Calculated properties

At the r²SCAN level, MgSiO3 (space group Pbcn) (at 300 K) shows a median heat-carrier MFP of 11 nm, a median group velocity v_g of the heat carriers of 3.9 km/s and a median lifetime of heat-carrying phonons of 2.8 ps.

According to r2SCAN+U, the zinc gallium chromium oxide ZnGaCrO4 (space group Imma) (at 600 K) has a median heat-carrier MFP of 83 nm, a median group velocity v_g of the heat carriers of 3.8 km/s and a median lifetime of heat-carrying phonons of 17 ps.

According to r²SCAN, Ga2 S1 Se2 (space group Cc) (at 300 K) has a median heat-carrier MFP of 78 nm, a median group velocity v_g of the heat carriers of 2.0 km/s and a median lifetime of heat-carrying phonons of 35 ps.

According to r2SCAN+rVV10, cristobalite-like germanium diselenide (space group I-42d) (at 600 K) has a median heat-carrier MFP of 13 nm, a median group velocity v_g of the heat carriers of 1.6 km/s and a median lifetime of heat-carrying phonons of 7.6 ps.

According to r²SCAN, YCuO3 (space group Pnma) (at 600 K) has a median heat-carrier MFP of 13 nm, a median group velocity v_g of the heat carriers of 3.1 km/s and a median lifetime of heat-carrying phonons of 3.6 ps.

At the r²SCAN level, Nd2TiO5 (space group Pnma) (at 600 K) shows a median heat-carrier MFP of 21 nm, a median group velocity v_g of the heat carriers of 3.0 km/s and a median lifetime of heat-carrying phonons of 7.1 ps.

At the r2SCAN+rVV10 level, Sr3P4 (space group Fdd2) (at 600 K) shows a median heat-carrier MFP of 23 nm, a median group velocity v_g of the heat carriers of 2.7 km/s and a median lifetime of heat-carrying phonons of 7.8 ps.

According to r²SCAN, clinopyroxene CaMgGe2O6 (at 600 K) has a median heat-carrier MFP of 11 nm, a median group velocity v_g of the heat carriers of 3.3 km/s and a median lifetime of heat-carrying phonons of 3.1 ps.

According to r2SCAN+rVV10, ordered W0.75Mo0.25Te1.5Se0.5 (space group P-6m2) (at 600 K) has a median heat-carrier MFP of 60 nm, a median group velocity v_g of the heat carriers of 2.2 km/s and a median lifetime of heat-carrying phonons of 24 ps.

According to r²SCAN, the strontium magnesium zinc fluoride SrMgZnF6 (space group P-31c) (at 300 K) has a median heat-carrier MFP of 18 nm, a median group velocity v_g of the heat carriers of 2.8 km/s and a median lifetime of heat-carrying phonons of 6.6 ps.

According to r²SCAN, AlB2-type chromium diboride (space group P6/mmm) (at 600 K) has a median heat-carrier MFP of 80 nm, a median group velocity v_g of the heat carriers of 5.8 km/s and a median lifetime of heat-carrying phonons of 15 ps.

According to r2SCAN+U, the strontium chromium vanadium oxide SrCrVO5 (space group C2/c) (at 300 K) has a median heat-carrier MFP of 15 nm, a median group velocity v_g of the heat carriers of 3.0 km/s and a median lifetime of heat-carrying phonons of 4.4 ps.

At the r²SCAN level, ordered Mg0.5Zn0.5S (space group Pmn21) (at 600 K) shows a median heat-carrier MFP of 54 nm, a median group velocity v_g of the heat carriers of 2.7 km/s and a median lifetime of heat-carrying phonons of 19 ps.

At the r²SCAN level, Mg3SiO4F2 (space group Pnma) (at 600 K) shows a median heat-carrier MFP of 15 nm, a median group velocity v_g of the heat carriers of 4.4 km/s and a median lifetime of heat-carrying phonons of 2.8 ps.

According to r²SCAN, B4 S7 Sr1 (space group Pmn21) (at 300 K) has a median heat-carrier MFP of 13 nm, a median group velocity v_g of the heat carriers of 2.9 km/s and a median lifetime of heat-carrying phonons of 6.2 ps.

At the r2SCAN+U level, the magnesium iron indium oxide MgFeInO4 (space group Imma) (at 600 K) shows a median heat-carrier MFP of 59 nm, a median group velocity v_g of the heat carriers of 3.6 km/s and a median lifetime of heat-carrying phonons of 15 ps.